Computed values

According to DFT-r2SCAN, Pt at infinite dilution in tetragonal Fe₂B (remark: it replaces Fe; with a chemical potential of -0.19 eV for the replaced atom) has an impurity solution energy relative to its pure element of 0.21 eV. According to DFT-r2SCAN, a dilute In solute in HfNi4P2 (space group P42/mnm) (remark: it replaces Hf; with a chemical potential of -2.46 eV for the replaced atom) has an impurity solution energy relative to its pure element of 1.41 eV. According to DFT-r2SCAN, Hf at infinite dilution in α-Sn₃Co (remark: it replaces Sn; with a chemical potential of 0.0 eV for the replaced atom) has an impurity solution energy relative to its pure element of -0.99 eV. At the DFT-r2SCAN level, Pd at infinite dilution in Al₃Mn₂ (space group No. 213) (remark: it replaces Al; with a chemical potential of -0.16 eV for the replaced atom) shows an impurity solution energy relative to its pure element of -1.35 eV. According to DFT-r2SCAN, Hf at infinite dilution in W (space group No. 223) (remark: it replaces W) has an impurity solution energy relative to its pure element of 0.21 eV and a ΔV of 3.8 Å³ per solute atom. According to DFT-r2SCAN, Cu at infinite dilution in GaRhTh (space group No. 189) (remark: it replaces Rh; with a chemical potential of -1.51 eV for the replaced atom) has an impurity solution energy relative to its pure element of -0.10 eV. According to DFT-r2SCAN, Co at infinite dilution in α-Zr (space group No. 194) (remark: it replaces Zr) has an impurity solution energy relative to its pure element of 1.12 eV, an enthalpy of solution at saturation of 1.76 eV, a ΔV of -13.5 Å³ per solute atom and an impurity magnetic moment of 2.0 μ_B. At the DFT-r2SCAN level, dilute Y replacing Ta (YTa) in Ta₅N₆ (space group No. 193) (remark: with a chemical potential of -1.7 eV for the replaced atom) shows an impurity solution energy relative to its pure element of -3.04 eV.